We ran r2SCAN with HSE06 band edges on interstitial Cd in MgCdO2 (R-3m) (in the growth that favours it most) (remark: further charges may be stable) and found that its formation energy with Fermi level at valence band top (charge 0) is 7.51 eV.
When a H interstitial in ordered CdTe0.75Se0.25 (R3m) (in the growth limit that most favours this defect) is calculated with r2SCAN+rVV10 with HSE06 band edges, the formation energy with Fermi level at valence band top (charge +1) is 0.99 eV and the formation energy with Fermi level at valence band top (charge -1) is 2.93 eV.
When interstitial H in Ba2CaAl2As4 (C2/m) (in the growth that favours it most) is calculated with r2SCAN+rVV10 with HSE06 band edges, the formation energy with Fermi level at valence band top (charge +1) is 0.68 eV and the formation energy with Fermi level at valence band top (charge -1) is 1.84 eV.
When an Ag vacancy in AgInP2Se6 (P-31c) (in the growth limit that most favours this defect) is calculated with r2SCAN+rVV10 with HSE06 band edges (remark: further charges may be stable), the formation energy with Fermi level at valence band top (charge 0) is 0.15 eV and the formation energy with Fermi level at valence band top (charge -1) is 0.67 eV.
We ran r2SCAN+rVV10 with HSE06 band edges on a N atom occupying a Se lattice site in Ag2SnSe3 (Imm2) (Wyckoff site 2b, x = 0, y = 0.5, z = 0.27, growth conditions minimizing the defect formation energy) and found that its formation energy with Fermi level at valence band top (charge 0) is 3.22 eV and its formation energy with Fermi level at valence band top (charge -1) is 3.30 eV.
We ran r2SCAN with HSE06 band edges on a Ca vacancy in Ca3VN3 (Cmcm) (Wyckoff position 4c at (0, 0.11, 0.25), growth conditions giving the defect its lowest formation energy) (remark: further charges may be stable) and found that its formation energy with Fermi level at valence band top (charge -1) is 3.55 eV and its formation energy with Fermi level at valence band top (charge -2) is 4.49 eV.
We ran r2SCAN with HSE06 band edges on a Cu vacancy in Cu2Al2TeSe3 (C2) (in the growth limit that most favours this defect) and found that its formation energy with Fermi level at valence band top (charge 0) is 0.82 eV and its formation energy with Fermi level at valence band top (charge -1) is 0.91 eV.
When a Ho atom occupying a Sb lattice site in GeSb4S7 (P2_1/m) (lattice site 2e (0.85, 0.25, 0.45), growth environment where the defect forms most readily) is calculated with r2SCAN+rVV10 with HSE06 band edges (remark: further charges may be stable), the formation energy with Fermi level at valence band top (charge +2) is 0.27 eV, the formation energy with Fermi level at valence band top (charge 0) is 0.40 eV, the formation energy with Fermi level at valence band top (charge -1) is 2.15 eV and the formation energy with Fermi level at valence band top (charge -2) is 3.35 eV.
When a Si atom occupying a Ga lattice site in Sc3Ga5O12 (Ia-3d) (position 24d, fractional coordinates 0.38, 0, 0.25, growth limit with the lowest E_form for this defect) is calculated with r2SCAN with HSE06 band edges (remark: further charges may be stable), the formation energy with Fermi level at valence band top (charge +1) is -4.05 eV and the formation energy with Fermi level at valence band top (charge 0) is 0.92 eV.
We ran r2SCAN with HSE06 band edges on a N atom occupying an O lattice site in CsSm(CO3)2 (C2/c) (8f site at (0.09, 0.38, 0.1), most favorable growth conditions for the defect) and found that its formation energy with Fermi level at valence band top (charge 0) is 2.82 eV and its formation energy with Fermi level at valence band top (charge -1) is 5.55 eV.
When a Te vacancy in ordered Mg0.5Zn0.5Te (P-4m2) (in the growth limit that most favours this defect) is calculated with r2SCAN+rVV10 with HSE06 band edges (remark: further charges may be stable), the formation energy with Fermi level at valence band top (charge +2) is 0.17 eV, the formation energy with Fermi level at valence band top (charge +1) is 1.45 eV, the formation energy with Fermi level at valence band top (charge 0) is 2.49 eV, the formation energy with Fermi level at valence band top (charge -1) is 4.70 eV, the formation energy with Fermi level at valence band top (charge -2) is 6.77 eV and the formation energy with Fermi level at valence band top (charge -3) is 9.95 eV.
We ran r2SCAN with HSE06 band edges on a Si atom occupying an Al lattice site in BaAl2O(BO3)2 (R32) (in the growth limit that most favours this defect) and found that its formation energy with Fermi level at valence band top (charge +1) is -3.32 eV, its formation energy with Fermi level at valence band top (charge 0) is 1.67 eV and its formation energy with Fermi level at valence band top (charge -1) is 7.66 eV.